Simulation summary

- Ni2CuSb [No. 225]: MACE-MPA-0 (machine-learned potential) lowest optical phonon frequency at Γ (imaginary shown as negative) 125.6 cm^-1